Calculated properties

We ran DFT (r2SCAN) on PtMg$_2$Ca$_8$ (C2/m, no. 12) and found that its interband ε2 (0.5 eV) is 85, its interband ε2 (0.75 eV) is 40, its interband ε2 (1 eV) is 23, its interband ε2 (1.25 eV) is 14, its interband ε2 (1.5 eV) is 8.7 and its interband ε2 (2 eV) is 5.5.